DFT results

* Co55Fe24B21 glass (at.%): r2SCAN (remark: a learned potential made the glass; this method failed its lab check) vibrational thermal conductivity at 300 K 0.91 W/(m K)